According to PBEsol, MoCu2Al intermetallic in F-43m, cubic has a unit cell volume of 211.0 Å³ and a number of atoms in the cell of 16.

According to PBE, O8Si3Zr in C2, monoclinic has a unit-cell volume of 403.0 Å³, a number of formula units Z of 2 and a volume per atom of 16.79 Å³.

According to PBEsol, ClCsF6 in R-3, rhombohedral has a unit cell volume (hexagonal axes) of 413.8 Å³ and a number of formula units Z of 3.

According to CHGNet 0.3.0 (machine-learned potential), B2 CoHf in Pm-3m, cubic (remark: not the ground state) has a unit cell volume of 31.57 Å³ and a number of formula units Z of 1.

According to HSE06, AsLi3Se4 in P-43m, cubic has a unit cell volume of 191.4 Å³, a number of formula units Z of 1 and a volume per atom of 23.93 Å³.

According to PBEsol, ScAgGa intermetallic in P-6m2, hexagonal has a unit cell volume (Z = 1) of 53.50 Å³.

According to PBE+U, Pb2SnTiO6 (lead tin titanium oxide) in Amm2, orthorhombic has a unit cell volume (Z = 2) of 299.2 Å³.

According to r²SCAN, YGaN2 (yttrium gallium nitride) in P3m1, trigonal has a unit cell volume of 59.49 Å³, a number of atoms in the cell of 4 and a volume per atom of 14.87 Å³.

At the r²SCAN+rVV10 level, Cs2K3NaCl6 in C2/m shows a cell volume V of 785.8 Å³ and a number of formula units Z of 2.

At the HSE06 level, AsAuHLa in P3m1, trigonal shows a unit-cell volume (4 atoms) of 74.82 Å³.

At the PBEsol level, Al5GaAs6 (aluminum gallium arsenide) in P31m, trigonal shows a unit cell volume of 275.6 Å³, a number of atoms in the cell of 12 and a volume per atom of 22.97 Å³.

At the r²SCAN+D3(BJ) level, Zr3TaSe8 in P2/m shows a volume of the unit cell (12 atoms) of 293.8 Å³.

At the PET-MAD-S 1.6 (machine-learned potential) level, Hg3S2Te3Zn2 in Imm2, orthorhombic shows a volume of the unit cell of 570.0 Å³ and a number of formula units Z of 2.

According to r²SCAN+rVV10, Hf3Zr3PdSb2 in P-62m has a unit cell volume (9 atoms) of 192.0 Å³.

According to PET-OMat-S (machine-learned potential), B2C2Cd3Ge3 in P-6m2, hexagonal has a unit cell volume of 159.5 Å³ and a number of formula units Z of 1.

According to PBE, In10GaPb in C2 has a volume of the unit cell of 657.5 Å³ and a number of formula units Z of 2.

According to TM, MgTiAuCu intermetallic in F-43m, cubic has a unit-cell volume of 249.0 Å³ and a number of formula units Z of 4.

According to PBEsol, CeRh2Ge2 (cerium rhodium germanide) in I4/mmm, tetragonal has a unit cell volume of 174.8 Å³ and a number of atoms in the cell of 10.

According to rev-vdW-DF2, Se3TeTiW in P-3m1, trigonal has a cell volume (12 atoms) of 269.0 Å³.

At the PBE level, MnMoO4 (manganese molybdenum oxide) in F-43m, cubic shows a unit cell volume of 650.9 Å³ and a number of atoms in the cell of 24.

At the r²SCAN level, Cs3O3PS in Pnma, orthorhombic shows a cell volume (32 atoms) of 799.4 Å³.

According to BEEF-vdW, CaSn2Te3 (calcium tin telluride) in P-3m1, trigonal has a conventional cell volume (6 atoms) of 206.0 Å³ and a volume per atom of 34.33 Å³.

According to r²SCAN, La2AlInO2 (lanthanum aluminum indium oxide) in P4mm, tetragonal has a unit cell volume (6 atoms) of 139.1 Å³.

According to r²SCAN, B2BrY2 in P-6m2, hexagonal has a unit cell volume (Z = 1) of 83.45 Å³.